First-principles data

r2SCAN gives BAs(001) with a ZrNi3 overlayer an interface energy of 0.86 J/m².
r2SCAN gives F-terminated diamond(111) with a Nb overlayer an interface energy of -3.41 J/m².
r2SCAN predicts that IrSn2 on 3C-SiC(001) has an interface energy of 1.56 J/m².
r2SCAN gives 4H-SiC(000-1) with a Ru2B3 overlayer an interface energy of 1.00 J/m².